First-principles data

r²SCAN run on GaInB6N4P4 (Cm, no. 8) finished: conventional cell volume = 374.0 Å³, number of formula units Z = 2
r²SCAN run on P-phase NbNaO3 (Pbcm, no. 57) finished: conventional cell volume (40 atoms) = 474.4 Å³
PBEsol run on ZnCdMg4O6 (C2/m, no. 12) finished: conventional cell volume (24 atoms) = 241.2 Å³, volume per atom = 10.05 Å³
r²SCAN run on alpha-Cs3Sb2Cl9 (P-3m1, no. 164) finished: conventional cell volume (14 atoms) = 469.4 Å³
PET-OMAD-S (machine-learned potential) run on 4H-SiC (P63mc, no. 186) finished: conventional cell volume (Z = 4) = 82.81 Å³
PBE run on NbTaN2 (P-6m2, no. 187) finished: conventional cell volume = 42.94 Å³, number of formula units Z = 1, volume per atom = 10.73 Å³
PET-OMAD-S (machine-learned potential) run on Zn3Hg2Se2Te3 (Cm) finished: conventional cell volume (20 atoms) = 563.1 Å³, volume per atom = 28.16 Å³
r²SCAN+rVV10 run on Sb8Se9S3 (P-1) finished: conventional cell volume = 1087 Å³, number of atoms in the cell = 40
PBEsol run on NbGaPb2O6 (I4/m, no. 87) finished: conventional cell volume = 248.1 Å³, number of atoms in the cell = 20
PET-OMat-S (machine-learned potential) run on L12 Ni3Ge (Pm-3m, no. 221) finished: conventional cell volume = 45.44 Å³, number of atoms in the cell = 4
N12 run on PdRhSrO6 (P312, no. 149) finished: conventional cell volume = 123.1 Å³, number of atoms in the cell = 9
r²SCAN run on Sn4InCo2Au (P-3m1, no. 164) finished: conventional cell volume = 162.5 Å³, number of atoms in the cell = 8, volume per atom = 20.31 Å³
r²SCAN+rVV10 run on hcp Tb (P63/mmc) finished: conventional cell volume (2 atoms) = 64.52 Å³, volume per atom = 32.26 Å³
r²SCAN run on Al4Ag2Ti3 (I4/mmm, no. 139) finished: conventional cell volume = 291.4 Å³, number of formula units Z = 2
r²SCAN run on Ba2CdP2 (Ibam) finished: conventional cell volume = 616.8 Å³, number of formula units Z = 4
PBEsol run on In3AlSbP3 (R3m, no. 160) finished: conventional cell volume (hexagonal axes, 24 atoms) = 626.7 Å³
SOGGA run on stishovite (SiO2) finished: conventional cell volume (6 atoms) = 47.00 Å³, volume per atom = 7.833 Å³
r²SCAN run on AgPdAl3 (P3m1) finished: conventional cell volume = 83.52 Å³, number of formula units Z = 1, volume per atom = 16.70 Å³
r²SCAN run on Y2CuSi3 (Imm2) finished: conventional cell volume = 223.7 Å³, number of atoms in the cell = 12
revTPSS run on Zr10Si3Sb3 (P-62m, no. 189) finished: conventional cell volume = 328.6 Å³, number of atoms in the cell = 16, volume per atom = 20.54 Å³
HSEsol run on WCoBa2O6 (Fm-3m, no. 225) finished: conventional cell volume = 516.4 Å³, number of formula units Z = 4
r²SCAN+rVV10 run on Y4Sb3Se (Cmmm, no. 65) finished: conventional cell volume = 450.1 Å³, number of atoms in the cell = 16, volume per atom = 28.13 Å³
r²SCAN run on AcCeBaN3 (P21/m, no. 11) finished: conventional cell volume (12 atoms) = 239.8 Å³
PBEsol run on Bi4Hf4CdMg3 (Amm2, no. 38) finished: conventional cell volume = 569.6 Å³, number of formula units Z = 2
r²SCAN run on CaPuF5 (P4/mmm) finished: conventional cell volume = 86.66 Å³, number of atoms in the cell = 7
r²SCAN+rVV10 run on InSiAs (Imm2, no. 44) finished: conventional cell volume = 301.2 Å³, number of formula units Z = 4
EAM (force field) run on CuAu2Ta (P4/mmm, no. 123) (remark: doubtful: it relaxed to a cell whose proportions differ from the given one's by over 8%) finished: conventional cell volume = 65.75 Å³, number of formula units Z = 1
PET-OMAD-S (machine-learned potential) run on GaY3O6 (Cmc21, no. 36) finished: conventional cell volume = 521.0 Å³, number of formula units Z = 4
SevenNet-l3i5 (machine-learned potential) run on Ga2HfCo2 (I4/mmm, no. 139) finished: conventional cell volume (10 atoms) = 146.1 Å³
HSE06 run on GaMgBSe2STe (P1, no. 1) finished: conventional cell volume (7 atoms) = 167.5 Å³, volume per atom = 23.93 Å³
PBE run on Ni2Co3Y (P6/mmm, no. 191) finished: conventional cell volume = 82.32 Å³, number of formula units Z = 1
HSEsol run on Ag3NaTe2 (P-3m1, no. 164) finished: conventional cell volume = 187.1 Å³, number of atoms in the cell = 6